Simulation summary

ScAu6Zn in Cm / HSE06 hybrid DFT (remark: doubtful: it includes the strain energy of another functional's geometry) / E − E(P4/mmm ordering): 0.695 meV per atom